First-principles data

PbHgSe2 [P3m1] was studied in optB88-vdW, where its volume of the conventional unit cell (Z = 2) equals 273.7 Å³.

Cs1 F1 Ge1 I2 [P4/mmm] was studied in PET-MAD-S 1.6 (machine-learned potential), where its conventional cell volume (5 atoms) equals 166.1 Å³ and its volume per atom equals 33.21 Å³.